Calculations on monoclinic MnAs₂S₄ [No. 12] with harmonic phonons (r2SCAN+rVV10, with PBEsol+U's Born charges) yield a lowest zone-centre optical mode frequency calculated with r2SCAN (negative if imaginary) of 9 cm-1, a frequency of the top phonon branch at Γ at the r2SCAN level, ignoring LO-TO splitting of 375 cm-1, a min. cell-doubling phonon freq. (r2SCAN, imaginary as negative) of 7 cm-1, a most negative vibrational frequency with the r2SCAN meta-GGA (0 if all frequencies are real) of 0 cm-1, a maximum phonon frequency (r2SCAN) of 377 cm-1 and an average phonon frequency (r2SCAN) of 189 cm-1.
With r2SCAN, we obtain for Y3Cu6Sn5 [Immm] a calculated Eg of 0.00 eV.
With HISS, we obtain for monoclinic InAgSr [No. 12] an atomic volume of 28.4 Å³ per atom.
Calculations on triclinic KSbIF₃ [No. 2] with HSE06 yield a calculated lowest direct bandgap of 4.20 eV, a calculated band gap including spin-orbit coupling of 3.90 eV and a calculated direct band gap with SOC of 3.93 eV.
Calculations on tetragonal Zn₄Rh₂Ni [No. 139] with r2SCAN yield a bulk modulus K of 156 GPa.
With r2SCAN+rVV10, we obtain for amorphous As46Ge20Se34 (remark: a learned potential made the glass; this method failed its lab check; its conductivities tend to be low) a κAF at 600 K of 0.162 W/(m·K).
With HSE06 + spin-orbit coupling, we obtain for holes in Ca6ZrS8 [Fm-3m] a Seebeck coefficient at 900 K and a carrier concentration of 1e+18 cm⁻³ of 740 μV/K, a Seebeck coefficient at 900 K and a carrier concentration of 1e+19 cm⁻³ of 542 μV/K, a Seebeck coefficient at 900 K and a carrier concentration of 1e+20 cm⁻³ of 346 μV/K and a Seebeck coefficient at 900 K and a carrier concentration of 1e+21 cm⁻³ of 163 μV/K.
With r2SCAN+rVV10, we obtain for PbZnIn2Br6 [R-3] a calculated direct band gap with SOC of 2.24 eV.
Calculations on orthorhombic VGaO₃ [No. 62] with r2SCAN+U yield a V atomic magnetic moment μ(V) of 1.53 μ_B.
Calculations on orthorhombic TaZrB₃ [No. 63] with r2SCAN yield an absorptive part of the interband relative permittivity at 3 eV of 15 and an absorptive part of the interband relative permittivity at 5 eV of 10.
With HSE06, we obtain for the (10-11) surface of SmH3 [P-3c1] (ending in 2 H over H and Sm, from the bulk band edges) (remark: 4f levels left out) an E_vac − E_CBM of 3.89 eV.
With r2SCAN+rVV10, we obtain for orthorhombic CrCuBaTe₃ [No. 63] a DOS at EF of 0.18 per eV per atom.
Calculations on monoclinic RuSrF₆ [No. 5] with r2SCAN yield a specific heat at constant volume at 298 K of 0.554 kJ/(kg K).
With r2SCAN+rVV10, we obtain for monoclinic Bi₃Co [No. 14] a magnetic moment of 0.00 μ_B/atom.
Calculations on orthorhombic MoO₂ [No. 62] with r2SCAN yield a theoretical density of 6.57 g/cc, a decomposition energy ΔEd (compound minus competing phases) of 6 meV atom⁻¹ and an E_coh of 5.87 eV/atom. When MoO2 (monoclinic, P21/c) is measured, the density is 6.44 g/cm³ and the cohesive energy is 5.9898 eV per atom (0 K).
Calculations on conduction-band electrons in triclinic LiH₂C₅O₄ [No. 2] with r2SCAN + spin-orbit coupling (remark: The electrons are so heavy that they may hop rather than move in bands, which the calculation assumes) yield a Seebeck coefficient at 600 K and a carrier concentration of 1e+18 cm⁻³ of -755 μV/K, a Seebeck coefficient at 600 K and a carrier concentration of 1e+19 cm⁻³ of -556 μV/K, a Seebeck coefficient at 600 K and a carrier concentration of 1e+20 cm⁻³ of -357 μV/K and a Seebeck coefficient at 600 K and a carrier concentration of 1e+21 cm⁻³ of -151 μV/K.
With r2SCAN, we obtain for the 193Ir Mössbauer spectrum of Sr2Ir3Sb4 [Fmmm] a ⟨δ⟩ relative to Ir metal of -0.98 mm/s.
With r2SCAN+rVV10 with HSE06 band edges, we obtain for ML WSi₂N₄ on a VSe₂ electrode (remark: this method failed a lab check: a barrier's change between two contacts, against spectra) a barrier height ΦBn of 2.17 eV and a barrier height ΦBp of 0.524 eV.
With r2SCAN, we obtain for orthorhombic Fe₂TlS₂ [No. 63] a conduction-band effective mass of 2.20 mₑ.
With r2SCAN, we obtain for orthorhombic Pd₄Co₂As₃ [No. 38] a magnetic moment of 0.00 μ_B/atom.
Calculations on BaRh5Sb2 [Immm] with r2SCAN yield a volume-specific absorption cross-section σ_abs/V of a small sphere in H₂O (400–700 nm) of 19 μm²/μm³ and a volume-specific absorption cross-section σ_abs/V of a small sphere in H₂O (700–1350 nm) of 4.5 μm²/μm³.
With r2SCAN+rVV10, we obtain for monoclinic PdCl₄ [No. 15] a calculated lowest direct bandgap of 0.92 eV.
With r2SCAN, we obtain for the 6H-SiC(0001̄)/TiNi interface an interfacial energy γ of 1.12 J/m².
With r2SCAN+D4, we obtain for rhombohedral Bi₄Te₃Se₃ [No. 160] a bulk modulus K of 29 GPa.